Formula  Space group  Theory  Shear modulus [GPa]  Young's modulus [GPa]
cubic KN3  Pa-3  r2SCAN+rVV10  4.7  13